Computed values

La₂IrZn₂ in C2/m
functional: r2SCAN meta-GGA
elastic modulus c46: 2.5 GPa